Calculated properties

| formula | space group | system | theory | result |
|---|---|---|---|---|
| Ti4NbBi4 | #87 | - | r²SCAN | magnitude of the Nb quadrupole coupling constant 36.9 MHz; highest nuclear quadrupole resonance frequency of niobium 6.15 MHz; electric field gradient V_zz at Bi -32.7 ×10²¹ V/m²; EFG asymmetry parameter η at the Bi site 0.15; magnitude of the Bi quadrupole coupling constant 333 MHz; highest nuclear quadrupole resonance frequency of bismuth 55.4 MHz |
| niobium tin carbide MAX phase | - | - | r2SCAN, corrected for spin-orbit coupling | E_f -0.49 eV per atom |
| GaMoO4F | #129 | electrons | HSE06+SOC | thermoelectric power (TEP) at 600 K with doping of 1e+18 per cubic centimetre -710 μV/K; thermoelectric power (TEP) at 600 K with doping of 1e+19 per cubic centimetre -512 μV/K; thermoelectric power (TEP) at 600 K with doping of 1e+20 per cubic centimetre -315 μV/K; thermoelectric power (TEP) at 600 K with doping of 1e+21 per cubic centimetre -130 μV/K |
| double perovskite barium magnesium tungstate | - | Mg-site Li (Li_Mg), growth conditions most conducive to defect formation | r2SCAN with HSE06 band edges | midgap formation energy -0.54 eV |
| RaOsF6 | R-3m | - | r²SCAN | asymptotic Curie temperature -0.44 K |
| CrSO4 | #63 | - | r2SCAN+U | average on-site plus induced spin moment μ_s per Cr 4 μB |
| PtSTe on WS2 | - | - | HSE06 with r2SCAN's spin-orbit shift | theoretical bandgap of the bottom layer 2.04 eV; theoretical bandgap of the top layer 1.23 eV |
| Ca5Nb4O15 | #164 | - | HSE | theoretical bandgap energy 4.04 eV |